compound; symmetry; functional; result
CsRbKAt3; C2/m; optB88-vdW; "cell volume V (Z = 4) 1290 Å³; volume per atom 53.74 Å³"
SrGa2S4; Fddd; SCAN; cell volume V (Z = 32) 5246 Å³